Computed values

Compound	Space group	Theory	Result
tetragonal AlNi₆Pd	P4/mmm, #123	r²SCAN	interband ε2 (0.5 eV) 80; interband ε2 (0.75 eV) 55; interband ε2 (1 eV) 44; interband ε2 (1.25 eV) 32; interband ε2 (1.5 eV) 25; interband ε2 (2 eV) 20
tetragonal CoFeSi₂Y	I-4m2, #119	r²SCAN	interband ε2 (3 eV) 13; interband ε2 (5 eV) 7.8
orthorhombic Ca₄GaSn₃	Pmm2, #25	r²SCAN	interband ε2 (0.5 eV) 6.6; interband ε2 (0.75 eV) 6.6; interband ε2 (1 eV) 6.3; interband ε2 (1.25 eV) 11; interband ε2 (1.5 eV) 13; interband ε2 (2 eV) 14
tetragonal ordered BaMg₂Ge₁.₅Si₀.₅	P-4m2, #115	r²SCAN	interband ε2 (0.5 eV) 23; interband ε2 (0.75 eV) 11; interband ε2 (1 eV) 6.8; interband ε2 (1.25 eV) 5.1; interband ε2 (1.5 eV) 5.2; interband ε2 (2 eV) 9.7
HoPtGe2	Immm	r²SCAN	interband ε2 (3 eV) 15; interband ε2 (5 eV) 10
trigonal AgBr₉Cs₃Pb₂	P-3m1, #164	r2SCAN+rVV10	interband ε2 (0.5 eV) 1.9; interband ε2 (0.75 eV) 2.9; interband ε2 (1 eV) 4.8; interband ε2 (1.25 eV) 1.7; interband ε2 (1.5 eV) 0.78; interband ε2 (2 eV) 0.49
tetragonal Al₂CoFe	I4/mmm, #139	r²SCAN	interband ε2 (3 eV) 11; interband ε2 (5 eV) 9.9
tetragonal GaPd₂SrZn	I-4m2, #119	r²SCAN	interband ε2 (0.5 eV) 33; interband ε2 (0.75 eV) 62; interband ε2 (1 eV) 27; interband ε2 (1.25 eV) 27; interband ε2 (1.5 eV) 20; interband ε2 (2 eV) 9.5
rhombohedral Al₆AuDy₂Si₄	R-3m, #166	r²SCAN	interband ε2 (3 eV) 17; interband ε2 (5 eV) 10
cubic Ni₅Sc	F-43m, #216	r²SCAN	interband ε2 (3 eV) 13; interband ε2 (5 eV) 8.3
orthorhombic Ag₂Sb₂Y	Cmcm, #63	r²SCAN	interband ε2 (0.5 eV) 45; interband ε2 (0.75 eV) 28; interband ε2 (1 eV) 25; interband ε2 (1.25 eV) 21; interband ε2 (1.5 eV) 18; interband ε2 (2 eV) 14
monoclinic Ga₄Pt₂Sc₃	C2/m, #12	r²SCAN	interband ε2 (3 eV) 13; interband ε2 (5 eV) 11